First-principles data

According to r²SCAN, C2Hf4SiSn in No. 187 has an intraband plasma frequency of 4.29 eV, a √⟨v_F²⟩ of 6.31 ×10⁵ m/s, a ρλ of 17.9 ×10⁻¹⁶ Ω m², a minimum plasma frequency of 2.49 eV, a maximum plasma energy ħω_p of 4.96 eV and a ρ_0λ along the best axis of 14.1 ×10⁻¹⁶ Ω m².